Simulation summary

Calculations on GaN (P42/mnm) (at 300 K) with r²SCAN yield a cubic forces at classical thermal displacements percent of harmonic of 14, a four phonon percent of heat carrying phonons scattering of 5 and a tunnelling percent of conductivity of 0.00. Calculations on orthorhombic GeIn5La6 (Cmmm) with r²SCAN yield an interband ε2 (0.5 eV) of 56, an interband ε2 (0.75 eV) of 52, an interband ε2 (1 eV) of 31, an interband ε2 (1.25 eV) of 24, an interband ε2 (1.5 eV) of 24 and an interband ε2 (2 eV) of 24. Calculations on tetragonal Nb4Sb2VZn (I4/mcm) with r²SCAN yield a bulk modulus of 163 GPa. Calculations on monoclinic Fe2MnPd2Pt (C2/m) with PBEsol+DMFT yield a largest lasting moment of a d shell in the paramagnet of 3.883 μB and a largest instantaneous moment of a d shell of 3.989 μB. With Stillinger-Weber (force field), we obtain for trigonal Cd3Hg2S8Zn3 (P3m1) (1.5 GPa) a lowest optical phonon at the zone centre (negative if imaginary) of 28.08 cm⁻¹. With r2SCAN+rVV10, we obtain for a BaO2(001) (I4/mmm)/KSmS2(10-14) (R-3m) stack a work of separation of 0.50 J/m², a shortest distance across of 2.39 Å and an interface dipole of -0.63 eV. With r²SCAN, we obtain for tetragonal B2FeV2 (P4/mbm) a calculated band gap of 0.00 eV. With r2SCAN with HSE06 band edges, we obtain for a vacant Ti site in hexagonal BaO3Ti (P63/mmc) (Wyckoff position 4f (1/3, 2/3, 0.65), most favorable growth conditions for the defect) (remark: The perfect crystal gains by a distortion that a defect or a carrier set off in another calculation, so it is probably unstable at 0 K, and these numbers are for the undistorted form) a formation energy with Fermi level at valence band top (charge +2) of 2.91 eV, a formation energy with Fermi level at valence band top (charge +1) of 3.27 eV, a formation energy with Fermi level at valence band top (charge 0) of 4.06 eV, a formation energy with Fermi level at valence band top (charge -1) of 5.21 eV, a formation energy with Fermi level at valence band top (charge -2) of 6.11 eV and a formation energy with Fermi level at valence band top (charge -4) of 7.96 eV. With r²SCAN, we obtain for orthorhombic C2K2O4 (Pbam) a static permittivity of 5.6. Calculations on neutral interstitial O in monoclinic Hf2Se3Te (Pm) (supercell of 24 atoms) with r2SCAN+D3(BJ) yield a largest shift of a host atom of 0.934 Å. With r²SCAN, we obtain for cubic Ru2ScTa (Fm-3m) an energy of formation of -0.68 eV per atom. With r²SCAN, we obtain for the 119Sn Mössbauer spectrum of NiAu3Sn6 (P21/c) a mean isomer shift against CaSnO3 or SnO2 of 2.37 mm/s.